Simulation summary

compound  method  remark  phonon contribution to the entropy at 300 K [k_B per atom]  zero-point energy [meV/atom]
amorphous Al75Si16Y9 oxynitride with 39% N  r2SCAN+rVV10  a learned potential made the glass  1.59  92.6